Calculated properties

When Cs5GdS4 (Pmmn, No. 59) is calculated with PBE, the conventional cell volume is 920.6 Å³ and the number of formula units Z is 2.
When Hf2RuN3 (Immm) is calculated with PBEsol, the conventional cell volume (Z = 2) is 130.6 Å³ and the volume per atom is 10.88 Å³.
When AgInSe2 (P3m1, No. 156) is calculated with r²SCAN, the conventional cell volume (Z = 1) is 113.6 Å³ and the volume per atom is 28.40 Å³.
We ran MACE-MPA-0 (machine-learned potential) on CuSe2 (Pa-3) and found that its conventional cell volume (12 atoms) is 236.0 Å³ and its volume per atom is 19.67 Å³.
When KVBr6 (F-43m, No. 216) is calculated with PBEsol, the conventional cell volume (32 atoms) is 1024 Å³.
We ran r²SCAN on LaMn2Si2 (I4/mmm, No. 139) and found that its conventional cell volume is 184.9 Å³, its number of formula units Z is 2 and its volume per atom is 18.49 Å³.
We ran r²SCAN on PbWO4-III and found that its conventional cell volume is 676.8 Å³ and its number of formula units Z is 8.
We ran vdW-DF3-opt2 on Sc2Co4BCSi2 (Amm2, No. 38) and found that its conventional cell volume (20 atoms) is 226.0 Å³.